Simulation summary

[optB86b-vdW] TaNb2WC2 (space group P3m1), P3m1 order with 20% unlike pairs (remark: doubtful: it includes the strain energy of another functional's geometry): ΔE relative to the P3m1 ordered structure (40% unlike pairs) = -1.880 meV/atom